Simulation summary

Calculations on PtSeO3 (C2/m) with r²SCAN+rVV10 yield a computed direct band gap of 0.99 eV and a computed band-gap energy (incl. SOC) of 0.82 eV.
Calculations on AuSeO3 (P-1) with HSE06 yield a computed direct band gap of 2.43 eV, a computed band-gap energy (incl. SOC) of 2.18 eV and a computed minimum direct band gap with spin-orbit coupling of 2.32 eV.
Calculations on CsLiLa2O4 (Cmcm) with HSE06 yield a computed direct band gap of 4.71 eV and a computed band-gap energy (incl. SOC) of 4.56 eV.
Calculations on RbK2RhH6 (Fm-3m) with HSE06 yield a computed direct band gap of 4.73 eV, a computed band-gap energy (incl. SOC) of 4.60 eV and a computed minimum direct band gap with spin-orbit coupling of 4.61 eV.